DFT results

orthorhombic Sr2ZrO4 (Pbam, No. 55), Sr_i center, growth conditions most conducive to defect formation
functional: r2SCAN with HSE06 band edges
remark: further charges may be stable
defect formation energy ΔH_D,q (q = +2, E_F = E_V): -4.29 eV
defect formation energy ΔH_D,q (q = 0, E_F = E_V): 4.53 eV

tetragonal Rb7O2Cl3 (I4/mmm, No. 139)
functional: r2SCAN+rVV10 shifted to the HSE06 gap
calculated energy difference ΔE (absorption onset minus band gap): 0.32 eV
photon energy at which the direct absorption coefficient reaches 10 μm⁻¹: 5.68 eV
α_dir(589 nm): 1.4 per μm
ideal solar conversion efficiency of a 0.5 micron thick PV cell without phonon-assisted absorption: 20.2 %

tetragonal GaBP2 (I-42d, No. 122)
functional: r2SCAN meta-GGA
G: 95 GPa
Young's modulus (Y): 227 GPa

La6CSb2, (111) thin film, ~12 Å thick, indexed on the ordered crystal's axes, outermost La replaced by Sm
functional: GGA-PBEsol
workfunction: 2.82 eV

K2EuGeSe5 (P21/c)
functional: B3LYP
formation energy from the elements: -1.17 eV atom⁻¹

monoclinic RbSrTaO4 (P21/m, No. 11)
functional: r2SCAN meta-GGA
volume: 21.3 Å³/atom

tetragonal Na3BiS4 (I-42m, No. 121)
functional: r2SCAN meta-GGA
lowest zone-centre optic mode frequency (negative when imaginary): 63.14 cm⁻¹

tetragonal Ba4NTe2 (I4/mmm, No. 139)
functional: r2SCAN+rVV10
imaginary part of the interband dielectric function at 0.5 eV: 18
imaginary part of the interband dielectric function at 0.75 eV: 5.1
imaginary part of the interband dielectric function at 1 eV: 1.7
imaginary part of the interband dielectric function at 1.25 eV: 1.1
imaginary part of the interband dielectric function at 1.5 eV: 1.5
imaginary part of the interband dielectric function at 2 eV: 0.99

triclinic Ag4Hg3Sn2Se9 (P1, No. 1), V_Se center, Wyck. 1a, frac. coords. -0.04 0.34 0.41
functional: HSE06 hybrid DFT
remark: further charges may be stable
E(2+/0) - E_VBM: 0.23 eV
E_CBM - E(2+/0): 0.77 eV

rhombohedral KLi6TaO6 (R-3m, No. 166)
functional: r2SCAN meta-GGA
rms thermal displacement of O atoms parallel to c at 298 K: 0.077 Å
rms vibrational amplitude of oxygen in a direction perpendicular to c at 298 K: 0.081 Å

tetragonal ScAg4 (I4/mmm, No. 139)
functional: r2SCAN meta-GGA
Bader partial charge averaged over Sc sites: 1.58 e
Bader partial charge averaged over Ag sites: -0.40 e

rhombohedral SrThCl6 (R-3, No. 148), shear strain of +2.25% between the [11-20] and [0001] directions
functional: r2SCAN+D4
remark: without LO-TO splitting
top zone-centre optical mode: 304 cm⁻¹

orthorhombic ZrSnSe4 (Pmn21, No. 31)
functional: rVV10
formation energy from the elements: -0.75 eV atom⁻¹

tetragonal V2H (I41/amd, No. 141)
functional: r2SCAN meta-GGA
Bader partial charge averaged over V sites: 0.36 e
Bader partial charge averaged over H sites: -0.71 e

chlorothiazide (C7H6O4N3S2Cl) (P1, No. 1)
functional: r2SCAN+rVV10
principal component of the electric field gradient at the chlorine site: 36.6 ×10²¹ V/m²
Cl-site field-gradient asymmetry parameter: 0.17
Cl NQCC (absolute value): 72.3 MHz
highest nuclear quadrupole resonance frequency of chlorine: 36.3 MHz

Fr2Pu2O7 (C2/m)
functional: r2SCAN meta-GGA
total magnetic moment per atom: 0.36 Bohr magnetons per atom

tetragonal Zr2N (I41/amd, No. 141)
functional: r2SCAN meta-GGA
principal component of the electric field gradient at the zirconium site: 10.2 ×10²¹ V/m²
Zr-site field-gradient asymmetry parameter: 0.61
Zr NQCC (absolute value): 43.6 MHz
highest nuclear quadrupole resonance frequency of zirconium: 12.3 MHz
principal component of the electric field gradient at the nitrogen site: 0.39 ×10²¹ V/m²
N-site field-gradient asymmetry parameter: 0.00

monoclinic K3SbO4 (P2/c, No. 13)
functional: r2SCAN meta-GGA
total magnetic moment per atom: 0.00 Bohr magnetons per atom

wurtsalt ZnZrN2 (P3m1), N vacancy, site 1c at 2/3 1/3 0.19
functional: HSE06 hybrid DFT
remark: further charges may be stable
E(3+/2+) - E_VBM: 0.69 eV
E_CBM - E(3+/2+): 2.52 eV
E(2+/+) - E_VBM: 0.83 eV
E_CBM - E(2+/+): 2.38 eV
E(+/0) - E_VBM: 2.61 eV
E_CBM - E(+/0): 0.59 eV

Ba5Se4Te (I4/m)
functional: PBE0
calculated bandgap energy: 3.35 eV

MnGe4S5 (I4)
functional: PET-OMat-S (machine-learned potential)
remark: not the ground state
elastic constant C44: 2.72 GPa
Poisson's ratio from the Hill-averaged bulk and shear moduli: 0.307
longitudinal sound velocity v_l (polycrystalline): 3.540 km s⁻¹
transverse acoustic velocity v_T in polycrystalline form: 1.869 km s⁻¹
Θ_D (elastic): 228.1 K

cubic AlN (F-43m, No. 216), [110] axis strained by -3%, remaining dimensions unchanged
functional: HSEsol
calculated bandgap energy: 4.31 eV
measured: unstrained AlN (zincblende, F-43m): band gap = 5.4 eV (298 K)

MgZrIr (Pnma)
functional: r2SCAN meta-GGA
imaginary part of the interband dielectric function at 0.5 eV: 55
imaginary part of the interband dielectric function at 0.75 eV: 27
imaginary part of the interband dielectric function at 1 eV: 22
imaginary part of the interband dielectric function at 1.25 eV: 21
imaginary part of the interband dielectric function at 1.5 eV: 20
imaginary part of the interband dielectric function at 2 eV: 20

trigonal Co2RuIr2 (P-3m1, No. 164), Ir-193 Mossbauer data
functional: r2SCAN meta-GGA
Ir isomer shift relative to Ir metal: 0.70 mm/s

α-quartz SiO2 (P3221, No. 154), B_Si-Al_Si pair
functional: PBE0
remark: the host may rearrange around Al_Si–B_Si(0)
pairing energy (energy released on pairing) for Al_Si^{0} + B_Si^{0} ⇌ (Al_Si-B_Si)^{0}: 1.31 eV

tetragonal K5CoO2Se (P4/mmm, No. 123)
functional: r2SCAN+rVV10
energy above the ground-state hull: 0.0 meV atom⁻¹
cohesive energy (E_coh): 3.27 eV atom⁻¹
mass per unit volume: 2.53 g/cm^3

trigonal ordered Hg0.5Cd0.5S (P3m1, No. 156)
functional: r2SCAN+rVV10
pressure coefficient of the band gap dE_g/dP: 28.4 meV/GPa
calculated V(dE_g/dV): -1.77 eV
calculated V(∂E_g^dir/∂V): -1.77 eV
modulus of hydrostatic compression: 62.3 GPa

LiCuAu2 (P4/mmm)
functional: r2SCAN meta-GGA
imaginary part of the interband dielectric function at 0.5 eV: 104
imaginary part of the interband dielectric function at 0.75 eV: 72
imaginary part of the interband dielectric function at 1 eV: 22
imaginary part of the interband dielectric function at 1.25 eV: 9.7
imaginary part of the interband dielectric function at 1.5 eV: 5.4
imaginary part of the interband dielectric function at 2 eV: 5.2

Al0.625Ga0.375As0.125P0.875/In0.125Ga0.875As heterostructure, strained to GaAs (110)
functional: HSE06 + SOC
conduction band offset (In0.125Ga0.875As relative to Al0.625Ga0.375As0.125P0.875): -0.174 eV
valence band offset (Al0.625Ga0.375As0.125P0.875 relative to In0.125Ga0.875As): -0.698 eV
calculated E_g(Al0.625Ga0.375As0.125P0.875): 1.979 eV
calculated E_g(In0.125Ga0.875As): 1.108 eV

ZrV2O6 (Cm), start: HSE06
functional: spin-polarised G₀W₀@HSE06 (with r2SCAN+U's spin-orbit coupling added)
QP band gap E_g (G0W0/HSE06, with SOC): 2.07 eV
CBM spin splitting (G0W0+SOC, HSE06 starting point): 0.61 eV
separation between the CBM and the lowest empty d state in spin-orbit-corrected one-shot GW starting from HSE06: 0.00 eV

CuAg2 (I4/mmm)
functional: r2SCAN meta-GGA
imaginary part of the interband dielectric function at 0.5 eV: 8.7
imaginary part of the interband dielectric function at 0.75 eV: 2.7
imaginary part of the interband dielectric function at 1 eV: 5.4
imaginary part of the interband dielectric function at 1.25 eV: 3.8
imaginary part of the interband dielectric function at 1.5 eV: 1.7
imaginary part of the interband dielectric function at 2 eV: 2.3

tetragonal Pd5Au4Zn (P4/mmm, No. 123)
functional: r2SCAN meta-GGA
elastic tensor component C11: 198 GPa
elastic tensor component C12: 134 GPa
elastic tensor component C13: 162 GPa
elastic tensor component C33: 189 GPa
elastic tensor component C44: 76.9 GPa
elastic tensor component C66: 45.8 GPa